Calculated properties

With r2SCAN+D4, we obtain for AgPS (Pnma, no. 62) a unit cell volume of 245.4 Å³ and a number of formula units Z of 4.

Calculations on LiN3O4·2H2O (C2/c, no. 15) with r2SCAN+rVV10 yield a conventional cell volume of 515.8 Å³ and a number of atoms in the cell of 56.

Calculations on hafnium titanate (Cmmm, no. 65) with DFT-PBEsol yield a cell volume (12 atoms) of 137.5 Å³ and a volume per atom of 11.46 Å³.

Calculations on tin (P63/mmc, no. 194) with PET-OMAD-S (machine-learned potential) yield a volume of the conventional unit cell of 278.3 Å³ and a number of atoms in the cell of 8.

With DFT-r2SCAN, we obtain for Hg3CdTe3Se (Cm, no. 8) a unit cell volume of 541.5 Å³ and a number of atoms in the cell of 16.

With PET-OMAD-S (machine-learned potential), we obtain for Pt8TaZr (Cmmm, no. 65) a cell volume (Z = 2) of 313.1 Å³ and a volume per atom of 15.66 Å³.

With DFT-PBE, we obtain for AlInTi4C2 (P-6m2, no. 187) a unit cell volume of 116.7 Å³, a number of formula units Z of 1 and a volume per atom of 14.59 Å³.

With DFT-r2SCAN, we obtain for RuSc6N4 (I4/mmm, no. 139) a volume of the unit cell of 294.4 Å³, a number of formula units Z of 2 and a volume per atom of 13.38 Å³.

Calculations on SnGePb6 (P-42m, no. 111) with DFT-r2SCAN yield a unit cell volume of 308.3 Å³ and a number of formula units Z of 1.

With SevenNet-l3i5 (machine-learned potential), we obtain for D019 Ti3Ga (P63/mmc) a unit cell volume of 130.5 Å³ and a number of atoms in the cell of 8.

With DFT-r2SCAN, we obtain for LaTmSc2O6 (Pmc21) a unit cell volume (20 atoms) of 252.2 Å³.

Calculations on black orthorhombic cesium lead iodide with DFT-PBEsol yield a cell volume (Z = 4) of 875.0 Å³ and a volume per atom of 43.75 Å³.

Calculations on P4S14 (P-1) with DFT-r2SCAN yield a volume of the unit cell of 564.3 Å³ and a number of formula units Z of 1.

Calculations on molybdenum (Fd-3m, no. 227) with DFT-PBEsol yield a unit-cell volume (24 atoms) of 382.2 Å³ and a volume per atom of 15.92 Å³.

Calculations on NbW3S8 (P-6m2, no. 187) with PBE+D3(BJ) yield a unit cell volume of 212.1 Å³ and a number of atoms in the cell of 12.

Calculations on AlInZn3O6 (R3m, no. 160) with PET-OMat-S (machine-learned potential) yield a volume of the conventional unit cell (hexagonal axes, Z = 3) of 393.6 Å³ and a volume per atom of 11.93 Å³.